Calculated properties

A15 Nb3Al in #223 by r2SCAN+D3(BJ)-ATM => volume 17.2 Å3/atom
tetragonal Y2RuAuC in #123 by r2SCAN meta-GGA => electron occupation of the 2p subshell per carbon atom 3.3, centroid of the occupied C 2p PDOS (E_F = 0) -3.44 eV
Sc2ZrAlN in P4/mmm by r2SCAN meta-GGA => ħω_p 3.74 eV, root-mean-square Fermi velocity 4.33 ×10⁵ m/s, product of electrical resistivity ρ and carrier mean free path λ 15.7 ×10⁻¹⁶ Ω m², lowest plasma frequency ω_p 3.49 eV, largest principal plasma frequency 4.20 eV, resistivity × MFP along the best axis 12.9 ×10⁻¹⁶ Ω m²
orthorhombic FeCoB2 in #38 by r2SCAN meta-GGA => shear elastic modulus 165 GPa, tensile modulus 415 GPa, Poisson's ratio 0.26, density 7.27 g/cm3, inverse volume compressibility 284 GPa, universal elastic anisotropy index 0.27